First-principles data

Compound  Space group  System  Theory  Remark  Result
scandium gallium oxide Sc3Ga5O12  Ia-3d  V_Ga center, defect on 24d at 0.38, 0, 0.25, under the growth conditions where it forms most easily  r2SCAN with HSE06 band edges  -  formation energy with Fermi level at valence band top (charge -3) 10.65 eV
Li3Lu(BO3)2  P21/c  -  r2SCAN+SOC  -  valence spin splitting 0.00 meV; valence spin splitting coefficient α 0.00 eV Å; conduction spin splitting 0.00 meV; conduction spin splitting coefficient α 0.00 eV Å
GaSi4Te  R3m  -  r2SCAN+D4  -  barrier to sliding 1.07 meV/Å²
titanium hafnium magnesium oxide glass (Hf/(Ti+Hf+Mg) = 0.27, Mg/(Ti+Hf+Mg) = 0.1)  -  -  r2SCAN with HSE06's shift  a learned potential made the glass  computed Tauc gap 4.100 eV; refractive index at 633 nm 2.280
Zr5Pd4Zn  P4/mmm  -  r2SCAN meta-GGA  -  interband ε2 (0.5 eV) 103; interband ε2 (0.75 eV) 49; interband ε2 (1 eV) 32; interband ε2 (1.25 eV) 24; interband ε2 (1.5 eV) 20; interband ε2 (2 eV) 12
cobalt rhodium oxide Co5RhO8  R-3m  -  HSE06 hybrid DFT  -  electronic permittivity 5.95; refractive index 2.44; birefringence 0.050; reflectance below the gap 0.175; electronic polarisability 20.5 Å³ per formula unit
uranium cobalt germanide UCoGe  P63/mmc  -  r2SCAN meta-GGA  -  bulk modulus 108 GPa
KSeO2F  P21/m  uniaxial strain ε = -0.8% along [100]  DFT (PBEsol)  -  computed band gap 3.28 eV